Calculated properties

BiGaS₃ (Ama2, No. 40), p-type conduction
functional: HSE06 with spin–orbit coupling
S (300 K, doping 1e+18 cm⁻³): 614 uV/K
S (300 K, doping 1e+19 cm⁻³): 418 uV/K
S (300 K, doping 1e+20 cm⁻³): 231 uV/K
S (300 K, doping 1e+21 cm⁻³): 79 uV/K

barium arsenate (Ba₃(AsO₄)₂) (R3̄m, No. 166), electrons in the conduction band
functional: HSE06 with spin–orbit coupling
S (300 K, doping 1e+18 cm⁻³): -378 uV/K
S (300 K, doping 1e+19 cm⁻³): -190 uV/K
S (300 K, doping 1e+20 cm⁻³): -58 uV/K

KSmTe₂ (R3̄m, No. 166), 300 K
functional: r2SCAN+rVV10
third- to second-order force ratio F3/F2 in percent at classical thermal displacements: 23
four-phonon share of heat-carrying phonon scattering in per cent: 12
percentage of lattice thermal conductivity from wave-like tunnelling: 3

ScGaN₂ (P3m1, No. 156), -3% axial strain in the [11̄00] direction
functional: LDA
average volume per atom: 12.3 Å³ per atom

SrAl2Sb2 (R-3m)
functional: r2SCAN+rVV10
bulk modulus B: 49 GPa

bismuth oxide (Bi₂O₃) (Fdd2, No. 43)
functional: r2SCAN shifted to the HSE06 gap with spin–orbit coupling
refractive index n (λ → ∞): 2.50
high-frequency relative permittivity: 6.27
index of refraction at 589 nm: 2.72
optical birefringence (λ → ∞): 0.185
birefringence Δn at 589 nm: 0.283
Abbe value: 7.7
expt.: Bi2O3 (α (bismite), P21/c): refractive index = 2.42 (at 589 nm)

Sc₇Au₃N₂ (Cmmm, No. 65)
functional: r2SCAN
remark: metallic, and in good metals electrons carry most of the heat
bulk/shear modulus ratio: 1.95
compressional wave velocity: 5.26 km s⁻¹
shear sound velocity: 2.90 km s⁻¹
mean acoustic wave velocity: 3.23 km s⁻¹
Debye temperature (ΘD): 374 K
glass limit of κ_lat: 0.93 W/mK

Sc₂InN₃ (P3̄m1, No. 164), +1% axial strain in the [0001] direction
functional: WC
theoretical Eg^dir: 1.976 eV